Computed values

tetragonal Sr3Au2In (P4/mmm, tetragonal) was studied in DFT (r2SCAN), where its n(Au 5d) per atom summed over filled states equals 9.9, its occupied Au 5d band center relative to the Fermi level equals -4.50 eV, its n(In 5s) per atom summed over filled states equals 1.6, its occupied In 5s band center relative to the Fermi level equals -5.03 eV, its n(In 5p) per atom summed over filled states equals 2.8 and its occupied In 5p band center relative to the Fermi level equals -1.07 eV. rhombohedral K4Pa3UTe8 (R-3m, rhombohedral) was studied in r²SCAN+rVV10, where its n(K 3p) per atom summed over filled states equals 6.0, its occupied K 3p band center relative to the Fermi level equals -15.29 eV, its n(Pa 6d) per atom summed over filled states equals 2.6, its n(Pa 5f) per atom summed over filled states equals 1.9, its occupied Pa 5f band center relative to the Fermi level equals -0.78 eV and its n(U 6d) per atom summed over filled states equals 2.2. orthorhombic BaLaCu10 (Pmmm, orthorhombic) was studied in DFT (r2SCAN), where its n(Ba 5p) per atom summed over filled states equals 6.0, its occupied Ba 5p band center relative to the Fermi level equals -13.56 eV, its n(La 5d) per atom summed over filled states equals 2.5, its occupied La 5d band center relative to the Fermi level equals -2.79 eV, its n(La 4f) per atom summed over filled states equals 0.2 and its occupied La 4f band center relative to the Fermi level equals -2.58 eV. Rh2Zn2B (P4/mbm) was studied in DFT (r2SCAN), where its n(Rh 4d) per atom summed over filled states equals 8.5, its occupied Rh 4d band center relative to the Fermi level equals -2.96 eV, its n(Zn 3d) per atom summed over filled states equals 10, its occupied Zn 3d band center relative to the Fermi level equals -7.37 eV, its n(B 2p) per atom summed over filled states equals 2.5 and its occupied B 2p band center relative to the Fermi level equals -4.08 eV. triclinic KCeCu2Cl8 (P-1, triclinic) was studied in r²SCAN+U, where its n(K 3p) per atom summed over filled states equals 6.0, its K 3p-band center vs. VBM (occupied states) equals -12.77 eV, its n(Ce 5d) per atom summed over filled states equals 2.0, its n(Ce 4f) per atom summed over filled states equals 0.9, its Ce 4f-band center vs. VBM (occupied states) equals -1.87 eV and its n(Cu 3d) per atom summed over filled states equals 9.5. Within DFT (r2SCAN), rhombohedral Mg3TiRh4 (R-3m, rhombohedral) is found to have a n(Ti 3d) per atom summed over filled states of 2.7, an occupied Ti 3d band center relative to the Fermi level of -2.58 eV, a n(Rh 4d) per atom summed over filled states of 8.7 and an occupied Rh 4d band center relative to the Fermi level of -2.32 eV. monoclinic Sc3O3N (P21/m, monoclinic) was studied in DFT (r2SCAN), where its n(Sc 3d) per atom summed over filled states equals 1.3, its Sc 3d-band center vs. VBM (occupied states) equals -2.66 eV, its n(O 2p) per atom summed over filled states equals 5.0, its O 2p-band center vs. VBM (occupied states) equals -2.84 eV, its n(N 2p) per atom summed over filled states equals 4.3 and its N 2p-band center vs. VBM (occupied states) equals -1.38 eV. Within DFT (r2SCAN), tetragonal Zr4AgIn3 (I4/mmm, tetragonal) is found to have a n(In 5p) per atom summed over filled states of 2.4 and an occupied In 5p band center relative to the Fermi level of -2.62 eV. tetragonal Zr3Zn2Al (P4/mmm, tetragonal) was studied in DFT (r2SCAN), where its n(Zr 4d) per atom summed over filled states equals 3.4, its occupied Zr 4d band center relative to the Fermi level equals -1.73 eV, its n(Zn 3d) per atom summed over filled states equals 9.9, its occupied Zn 3d band center relative to the Fermi level equals -7.26 eV, its n(Al 3p) per atom summed over filled states equals 2.3 and its occupied Al 3p band center relative to the Fermi level equals -2.74 eV. orthorhombic Ni3Ge2 (Pnma, orthorhombic) was studied in DFT (r2SCAN), where its n(Ni 3d) per atom summed over filled states equals 8.9, its occupied Ni 3d band center relative to the Fermi level equals -2.28 eV, its n(Ge 4s) per atom summed over filled states equals 1.5, its occupied Ge 4s band center relative to the Fermi level equals -9.48 eV, its n(Ge 4p) per atom summed over filled states equals 3.0 and its occupied Ge 4p band center relative to the Fermi level equals -4.34 eV. Within DFT (r2SCAN), monoclinic FePdSb6 (C2/m, monoclinic) is found to have a n(Sb 5p) per atom summed over filled states of 3.3 and an occupied Sb 5p band center relative to the Fermi level of -3.20 eV. TiFeAs (P-62m) was studied in DFT (r2SCAN), where its n(As 4p) per atom summed over filled states equals 3.9 and its occupied As 4p band center relative to the Fermi level equals -5.10 eV. Within r²SCAN+rVV10, monoclinic C2H8BrN (C2/c, monoclinic) is found to have a n(Br 4p) per atom summed over filled states of 5.7 and a Br 4p-band center vs. VBM (occupied states) of -0.45 eV. Within DFT (r2SCAN), tetragonal IrCuAu (P4/nmm, tetragonal) is found to have a n(Ir 5d) per atom summed over filled states of 7.9, an occupied Ir 5d band center relative to the Fermi level of -3.69 eV, a n(Cu 3d) per atom summed over filled states of 9.7, an occupied Cu 3d band center relative to the Fermi level of -2.64 eV, a n(Au 5d) per atom summed over filled states of 9.8 and an occupied Au 5d band center relative to the Fermi level of -4.56 eV. Within r²SCAN+U, tetragonal In2NpO6 (P42/mnm, tetragonal) is found to have a n(Np 5f) per atom summed over filled states of 3.5, a Np 5f-band center vs. VBM (occupied states) of -1.38 eV, a n(O 2p) per atom summed over filled states of 4.7 and an O 2p-band center vs. VBM (occupied states) of -2.02 eV. monoclinic La6IrPt5 (C2/m, monoclinic) was studied in DFT (r2SCAN), where its n(Pt 5d) per atom summed over filled states equals 9.0 and its occupied Pt 5d band center relative to the Fermi level equals -3.29 eV.